crystal & symmetry & system & theory & remark & result \\
\hline
anatase (TiO2) & - & N(O)-Vac(O) associate & r2SCAN & N_O–v_O(+1) is lower with its parts further apart; a level of N_O–v_O may be missing & pairing energy for (N(O)-Vac(O))^{•} from N(O)′ + Vac(O)^{••} (positive = bound) 0.35 eV \\
orthorhombic Y2Cr3O12 & #70 & - & r2SCAN & - & highest polar LO phonon frequency 1041 cm^-1 \\